Computed values

- AuCuIn2Sn4 (space group P3m1), neutral Sn-on-Cu antisite, 32-atom cell: r2SCAN meta-GGA DOS near EF (about ±0.4 eV) 0.394 states/eV per atom
- AgAuIr₂Sn₈ (space group I4/mmm), +6.75% shear deformation between [001] and [100]: rMS-RPBEl DOS near EF (about ±0.4 eV) 0.416 states/eV per atom
- AgCo₂Cu (space group R3̄m), 90° spin spiral: WC DOS near EF (about ±0.4 eV) 1.458 states/eV per atom, max. atomic spin moment ms 1.459 μB
- C₃Nb₄TaV (space group P3m1), N_C center (next to 3 Nb and 3 V), 1 out of 12: DFT (PBEsol) DOS near EF (about ±0.4 eV) 0.493 states/eV per atom
- Al₃Pd₂Rh (space group P3̄m1): TM DOS near EF (about ±0.4 eV) 0.451 states/eV per atom, E_mix (ref. RhAl and PdAl, both Pm3̄m) 36.72 meV per atom
- BiMg₁₄Nb (space group P6̄m2): vdW-DF2 DOS near EF (about ±0.4 eV) 0.500 states/eV per atom
- GeSi₄Sn (space group P3m1), +1.6% uniaxial deformation along [0001], cell otherwise fixed: r2SCAN meta-GGA DOS near EF (about ±0.4 eV) 0.077 states/eV per atom, strain-induced change in total energy 3.119 meV per atom, uniaxial tensile stress (negative in compression) 2.689 GPa
- Bi₃Pd₁₂Pt (space group P4/mmm), Pt_Pd× center (site 2 of 5), 32-atom simulation cell: MS-B86bl DOS near EF (about ±0.4 eV) 0.794 states/eV per atom
- Cu₃In₄Ni₅ (space group P3m1), Pb_In center (next to 3 Cu, 3 In and 8 Ni), 1 out of 12: HSE06 hybrid DFT DOS near EF (about ±0.4 eV) 0.365 states/eV per atom
- ordered Hf₀.₅Ti₀.₅Tl₂Al₃ (space group I4̄2m): rev-vdW-DF2 DOS near EF (about ±0.4 eV) 0.456 states/eV per atom
- NbS₃Te₃W₂ (space group Cm), V_S× center (site 2 of 3), 27-atom simulation cell: DFT-LDA DOS near EF (about ±0.4 eV) 0.413 states/eV per atom
- Ag4AuSn (space group C2): r2SCAN meta-GGA DOS near EF (about ±0.4 eV) 0.252 states/eV per atom, highest phonon frequency at q = 0 for the cell used in the calculation 150.1 1/cm, E_mix (ref. Au₅Sn and Ag₅Sn, both R32) -30.67 meV per atom
- Hf3Zr3FeBi2 (space group P-62m): HSE03 DOS near EF (about ±0.4 eV) 0.669 states/eV per atom, VRH shear modulus G 66.21 GPa, Hill-averaged Young's modulus 167.3 GPa, C11 194.6 GPa, C12 88.40 GPa, C13 77.82 GPa
- Ti (space group P6/mmm), Sn substituting for Ti (14-fold site), 1 in 36: r2SCAN meta-GGA (remark: doubtful: the average over energy may be far from the value at the Fermi level itself, and can even change the other way) DOS near EF (about ±0.4 eV) 1.021 states/eV per atom
- S₆Se₄Sn₄Ta (space group P3m1), Sb_Sn center (site 2 of 4), 1 out of 12: rVV10 DOS near EF (about ±0.4 eV) 0.264 states/eV per atom
- ordered PtGe₀.₅Sn₀.₅ (space group Amm2): r2SCAN meta-GGA DOS near EF (about ±0.4 eV) 0.392 states/eV per atom, total-energy difference E − E(ordered Pmmn) 32.97 meV per atom
- Nb3TiSi2Sn2 (space group P-3m1), P-3m1 order with 5% unlike pairs: DFT (PBEsol) DOS near EF (about ±0.4 eV) 0.498 states/eV per atom, total-energy difference E − E(ordered P3m1) 2.029 meV per atom
- Mo₂Ta₃ (space group I4/mmm): DFT (PBEsol) DOS near EF (about ±0.4 eV) 0.879 states/eV per atom
- GaGe₇Zr₄ (space group C2): HSE12 DOS near EF (about ±0.4 eV) 0.182 states/eV per atom
- GePRu₂Sr (space group I4mm), Ca_Sr center, 20% Ca-doped: r2SCAN meta-GGA DOS near EF (about ±0.4 eV) 0.431 states/eV per atom
- Sc6CuTe2 (space group P-62m): DFT-LDA DOS near EF (about ±0.4 eV) 1.177 states/eV per atom
- GaHf₂Mn₃ (space group P6₃/mmc): DFT (PBEsol) DOS near EF (about ±0.4 eV) 0.996 states/eV per atom, VRH shear modulus G 91.26 GPa, Hill-averaged Young's modulus 236.9 GPa, C11 319.2 GPa, C12 141.1 GPa, C13 122.1 GPa
- In₅PdSc (space group P4/mmm): DFT (PBEsol) DOS near EF (about ±0.4 eV) 0.406 states/eV per atom
- Ca₈N₄P (space group F4̄3m), C_N center, 25% C-doped: DFT-LDA (remark: doubtful: the average over energy may be far from the value at the Fermi level itself, and can even change the other way) DOS near EF (about ±0.4 eV) 0.566 states/eV per atom
- Co₂NiSi₄Ti₂ (space group P3̄m1), Cu_Co center, 25% Cu-doped: HSE06 hybrid DFT (remark: doubtful: the average over energy may be far from the value at the Fermi level itself, and can even change the other way) DOS near EF (about ±0.4 eV) 0.263 states/eV per atom
- C₆H₁₂AgN₂O₈ (space group P1̄), ε_biax = +2.4% in the (001) plane, all other strains zero: r2SCAN+D3(BJ) DOS near EF (about ±0.4 eV) 0.097 states/eV per atom, strain-induced change in total energy 1.428 meV per atom, mean in-plane stress σ∥ (positive = tensile) 1.010 GPa
- CoIn₂Ni₂ (space group P3̄m1): r2SCAN meta-GGA DOS near EF (about ±0.4 eV) 0.599 states/eV per atom, spin polarisation of the electronic states near the Fermi level -30.85 %, max. atomic spin moment ms 2.103 μB
- AuPdTi₆ (space group Pm3̄), Pt_Pd center, 1 out of 4: r2SCAN meta-GGA DOS near EF (about ±0.4 eV) 1.128 states/eV per atom
- AsSe₃Y₄ (space group Cmmm), Seᵢ× center, 32-atom simulation cell: r2SCAN meta-GGA DOS near EF (about ±0.4 eV) 0.359 states/eV per atom
- Hf2VGe2 (space group P4/mbm): DFT-LDA DOS near EF (about ±0.4 eV) 0.656 states/eV per atom
- CTiV (space group P3m1), SL with (m, n) = (1, 1): DFT-LDA DOS near EF (about ±0.4 eV) 0.872 states/eV per atom
- ordered Sn₁.₅Ge₀.₅CPb (space group R3m): HSE06 hybrid DFT DOS near EF (about ±0.4 eV) 0.290 states/eV per atom